{"formula": "ScInSe3", "sg": "P3m1", "xc": "r²SCAN+rVV10", "volumetric mass density [g/cm³]": 4.94, "E_coh [eV per atom]": 4.29}
{"formula": "single-layer tungsten disulfide in contact with HfSiS", "xc": "r²SCAN+rVV10", "unrelaxed work of adhesion [J m-2]": 0.294, "monolayer–substrate separation [Å]": 3.328, "contact work function [eV]": 4.782, "vacuum-level shift ΔE_vac upon sheet adsorption [eV]": 0.066}